* Mg₄CdTe₅ (space group P3m1): AMSET without the carriers' screening of phonons (r²SCAN's bands fitted to HSE06's, with spin-orbit coupling) μe (AMSET, 900 K) 35 cm²/Vs, AMSET-predicted Seebeck coefficient α at 900 K for 10¹⁹ cm⁻³ electron doping -210 μV/K, AMSET-calculated n-type mobility at 900 K along the axis with the second-highest mobility 52 cm²/Vs, electron POP scattering rate at 900 K (undoped crystal) 165.9 per ps, POP share of the total electron scattering rate at 900 K (pure crystal) 92 %, electrical conductivity at an electron concentration of 10¹⁹ cm⁻³ and 900 K (AMSET) 47 S/cm